DFT results

* Lu2Ni3Si5 (space group Ibam): DFT (r2SCAN) absorption of a small sphere in water (400 to 700 nm) 13 μm²/μm³, absorption of a small sphere in water (700 to 1350 nm) 5.8 μm²/μm³
* KYSiSe4 (space group P2_1): DFT (r2SCAN) (remark: doubtful) hole mass (harmonic mean over directions) 1.389 m_e
* NbAuAl (space group P6_3/mmc), Vac_Nb^×, periodic cell with 36 atoms: MS0 density of states within about 0.4 eV of the Fermi level 0.626 states/eV per atom
* La2Pd3AuSi4 (space group P-4m2): DFT (r2SCAN) field gradient Vzz (La) 3.14 ×10²¹ V/m², field gradient's asymmetry (La) 0.29, quadrupole coupling size (La) 15.6 MHz, highest NQR line (La) 3.32 MHz
* BaPt3Cu2 (space group P6/mmm): DFT (r2SCAN) volume 18.0 Å³ per atom
* P6/mmm YCu5(0001) on R-3c GaF3(0001): r²SCAN+rVV10 shortest distance across 2.20 Å, interface dipole -1.83 eV
* cotunnite (PbCl2) (space group Pnma): r²SCAN+rVV10 shifted to the HSE06 gap refractive index at long wavelengths 2.18, electronic permittivity 4.75, refractive index at 589 nm 2.26, birefringence at long wavelengths 0.027, birefringence at 589 nm 0.029, Abbe number 22 [experiment: refractive index = 2.217 (cotunnite, at 589 nm, natural mineral), electronic permittivity = 4.5 (square of refractive index)]
* MgHfGa (space group P63/mmc): DFT (r2SCAN) permittivity at 633 nm (ε1) 7.0, permittivity at 633 nm (ε2) 19
* Cs2IrBr2F4 (space group I4/mmm): hybrid DFT (HSE06) computed band gap 1.87 eV
* F-43m BeS(110) on P63/mmc Na3As(0001): r²SCAN+rVV10 with HSE06 band edges valence offset (film less substrate) -3.69 eV, conduction offset (film less substrate) -0.330 eV
* Y2Rh3Zn (space group R-3m): DFT (r2SCAN) volume 17.6 Å³ per atom
* Li2VHO2 (space group P-3m1): r²SCAN shifted to the HSE06 gap computed onset above band gap 0.46 eV, onset of direct absorption at 10 per μm 2.98 eV, direct absorption at 589 nm 0.00 per μm, efficiency of an ideal solar cell 0.5 μm thick by direct absorption 4.0 %